DFT results

ScRu3Ge [Fm-3m] by DFT (r2SCAN) => magnetization M 0.06 Bohr magnetons per atom
Zr5Pt3 [P63/mcm] by DFT (r2SCAN) => magnetization M 0.00 Bohr magnetons per atom
monoclinic Ca2Cu2HfS5 [C2/m, No. 12] by DFT (r2SCAN) => magnetization M 0.00 Bohr magnetons per atom
tetragonal diiron boride by LAK => magnetization M 1.69 Bohr magnetons per atom; vs expt.: saturation moment per atom 1.27 μB (0 K, absolute saturation)
monoclinic calcium metaphosphate (CaP2O6) [P21/c, No. 14] by DFT (r2SCAN) => magnetization M 0.00 Bohr magnetons per atom
monoclinic TlCuBiCl6(1 0 0) surface [C2, No. 5], film thickness 3.5 Å by r2SCAN+rVV10 => magnetization M 0.11 Bohr magnetons per atom
orthorhombic Zn3TeSe2 [Imm2, No. 44] by r2SCAN+rVV10 => magnetization M 0.00 Bohr magnetons per atom
tetragonal CeBi2O4Br [P4/mmm, No. 123] by r2SCAN+U => magnetization M 0.00 Bohr magnetons per atom
MnCN2 [P63/mmc] by DFT (LDA) (remark: not the ground state; doubtful: it relaxed to a cell whose proportions differ from the given one's by over 8%) => magnetization M 0.50 Bohr magnetons per atom
trigonal scandium tellurate (Sc2TeO6) [P321, No. 150] by hybrid DFT (HSE06) => magnetization M 0.00 Bohr magnetons per atom
hexagonal Rb2ThAu6 [P-62m, No. 189] by r2SCAN+rVV10 => magnetization M 0.00 Bohr magnetons per atom
tetragonal iron arsenide (FeAs) [I41md, No. 109] by DFT (r2SCAN) => magnetization M 1.17 Bohr magnetons per atom